DFT results

With HSE06 with spin–orbit coupling, we obtain for electron carriers in ZrCu2TeS2 [C2/m] a thermopower S with 1e+18 carriers/cm³ at room temperature of -472 μV/K, a thermopower S with 1e+19 carriers/cm³ at room temperature of -277 μV/K, a thermopower S with 1e+20 carriers/cm³ at room temperature of -110 μV/K and a thermopower S with 1e+21 carriers/cm³ at room temperature of -10 μV/K.
Calculations on p-type carriers in sulvanite-type NbCu3Te4 with r2SCAN with spin–orbit coupling (remark: The undoped crystal's own electrons and holes change the coefficient by 10 μV/K or more up to 10¹⁸ per cm³ at 900 K, and the second set's often at heavier doping and lower temperature too. Those values hang on the gap, and on giving electrons and holes the same relaxation time. r2SCAN usually makes a gap too narrow. HSE06 gives these bands a gap of 1.41 eV) yield a thermopower S with 1e+18 carriers/cm³ at room temperature of 455 μV/K, a thermopower S with 1e+19 carriers/cm³ at room temperature of 262 μV/K, a thermopower S with 1e+20 carriers/cm³ at room temperature of 104 μV/K and a thermopower S with 1e+21 carriers/cm³ at room temperature of 42 μV/K.
Calculations on electron carriers in SrSF [Cmce] with r2SCAN with spin–orbit coupling yield a thermopower S with 1e+18 carriers/cm³ at room temperature of -751 μV/K, a thermopower S with 1e+19 carriers/cm³ at room temperature of -553 μV/K, a thermopower S with 1e+20 carriers/cm³ at room temperature of -354 μV/K and a thermopower S with 1e+21 carriers/cm³ at room temperature of -150 μV/K.
Calculations on electron carriers in Au2AsP2 [C2/m] with HSE06 with spin–orbit coupling yield a thermopower S with 1e+18 carriers/cm³ at room temperature of -57 μV/K, a thermopower S with 1e+19 carriers/cm³ at room temperature of -91 μV/K and a thermopower S with 1e+20 carriers/cm³ at room temperature of -29 μV/K.
Calculations on p-type carriers in MoGaO4F [P4/nmm] with HSE06 with spin–orbit coupling yield a thermopower S with 1e+18 carriers/cm³ at room temperature of 598 μV/K, a thermopower S with 1e+19 carriers/cm³ at room temperature of 400 μV/K, a thermopower S with 1e+20 carriers/cm³ at room temperature of 210 μV/K and a thermopower S with 1e+21 carriers/cm³ at room temperature of 82 μV/K.
With HSE06 with spin–orbit coupling, we obtain for p-type carriers in Ag2GeS3 [Cc] a thermopower S with 1e+18 carriers/cm³ at room temperature of 605 μV/K, a thermopower S with 1e+19 carriers/cm³ at room temperature of 409 μV/K, a thermopower S with 1e+20 carriers/cm³ at room temperature of 231 μV/K and a thermopower S with 1e+21 carriers/cm³ at room temperature of 83 μV/K.
Calculations on p-type carriers in elpasolite ScNaCs2F6 with r2SCAN with spin–orbit coupling (remark: The holes are so heavy that they may hop rather than move in bands, which the calculation assumes) yield a thermopower S with 1e+18 carriers/cm³ at room temperature of 831 μV/K, a thermopower S with 1e+19 carriers/cm³ at room temperature of 633 μV/K, a thermopower S with 1e+20 carriers/cm³ at room temperature of 435 μV/K and a thermopower S with 1e+21 carriers/cm³ at room temperature of 242 μV/K.
Calculations on electron carriers in TiCu2S3 [C2/m] with HSE06 with spin–orbit coupling yield a thermopower S with 1e+18 carriers/cm³ at room temperature of -565 μV/K, a thermopower S with 1e+19 carriers/cm³ at room temperature of -367 μV/K, a thermopower S with 1e+20 carriers/cm³ at room temperature of -179 μV/K and a thermopower S with 1e+21 carriers/cm³ at room temperature of -35 μV/K.
With HSE06 with spin–orbit coupling, we obtain for p-type carriers in BiAgBaTe3 [P21/m] a thermopower S with 1e+18 carriers/cm³ at room temperature of 566 μV/K, a thermopower S with 1e+19 carriers/cm³ at room temperature of 368 μV/K and a thermopower S with 1e+20 carriers/cm³ at room temperature of 176 μV/K.
Calculations on p-type carriers in PtCa4O6 [R-3c] with r2SCAN with spin–orbit coupling (remark: The holes are so heavy that they may hop rather than move in bands, which the calculation assumes) yield a thermopower S with 1e+18 carriers/cm³ at room temperature of 777 μV/K, a thermopower S with 1e+19 carriers/cm³ at room temperature of 579 μV/K, a thermopower S with 1e+20 carriers/cm³ at room temperature of 380 μV/K and a thermopower S with 1e+21 carriers/cm³ at room temperature of 177 μV/K.
Calculations on p-type carriers in Tm(HCO2)3 [R3m] with r2SCAN with spin–orbit coupling yield a thermopower S with 1e+18 carriers/cm³ at room temperature of 782 μV/K, a thermopower S with 1e+19 carriers/cm³ at room temperature of 584 μV/K, a thermopower S with 1e+20 carriers/cm³ at room temperature of 385 μV/K and a thermopower S with 1e+21 carriers/cm³ at room temperature of 188 μV/K.
Calculations on electron carriers in ZnZrS3O12 [R3c] with r2SCAN with spin–orbit coupling (remark: The electrons are so heavy that they may hop rather than move in bands, which the calculation assumes) yield a thermopower S with 1e+18 carriers/cm³ at room temperature of -711 μV/K, a thermopower S with 1e+19 carriers/cm³ at room temperature of -512 μV/K, a thermopower S with 1e+20 carriers/cm³ at room temperature of -314 μV/K and a thermopower S with 1e+21 carriers/cm³ at room temperature of -111 μV/K.
With r2SCAN with spin–orbit coupling, we obtain for electrons in CdGeAsP [I212121] (remark: The undoped crystal's own electrons and holes change the coefficient by 10 μV/K or more up to 10¹⁸ per cm³ at 900 K, and the second set's often at heavier doping and lower temperature too. Those values hang on the gap, and on giving electrons and holes the same relaxation time. r2SCAN usually makes a gap too narrow. HSE06 gives these bands a gap of 1.07 eV) a thermopower S with 1e+18 carriers/cm³ at room temperature of -153 μV/K and a thermopower S with 1e+19 carriers/cm³ at room temperature of -48 μV/K.
Calculations on electron carriers in stannite CdCu2GeSe4 [I-42m] with r2SCAN with spin–orbit coupling (remark: The undoped crystal's own electrons and holes change the coefficient by 10 μV/K or more up to 10¹⁸ per cm³ at 600 K and up to 10¹⁹ at 900 K, and the second set's often at heavier doping and lower temperature too. Those values hang on the gap, and on giving electrons and holes the same relaxation time. r2SCAN usually makes a gap too narrow. HSE06 gives these bands a gap of 0.82 eV) yield a thermopower S with 1e+18 carriers/cm³ at room temperature of -118 μV/K and a thermopower S with 1e+19 carriers/cm³ at room temperature of -51 μV/K.
Calculations on electron carriers in ordered Ge0.5Si0.5S2 [I-4] with r2SCAN with spin–orbit coupling yield a thermopower S with 1e+18 carriers/cm³ at room temperature of -504 μV/K, a thermopower S with 1e+19 carriers/cm³ at room temperature of -308 μV/K, a thermopower S with 1e+20 carriers/cm³ at room temperature of -131 μV/K and a thermopower S with 1e+21 carriers/cm³ at room temperature of -37 μV/K.
With r2SCAN with spin–orbit coupling, we obtain for p-type carriers in Hf5Ba6S16 [I4/mmm] (remark: The undoped crystal's own electrons and holes change the coefficient by 10 μV/K or more up to 10¹⁹ per cm³ at 900 K, and the second set's often at heavier doping and lower temperature too. Those values, of which some even have their sign reversed, hang on the gap, and on giving electrons and holes the same relaxation time. r2SCAN usually makes a gap too narrow. HSE06 gives these bands a gap of 1.32 eV) a thermopower S with 1e+18 carriers/cm³ at room temperature of 625 μV/K, a thermopower S with 1e+19 carriers/cm³ at room temperature of 429 μV/K, a thermopower S with 1e+20 carriers/cm³ at room temperature of 247 μV/K and a thermopower S with 1e+21 carriers/cm³ at room temperature of 74 μV/K.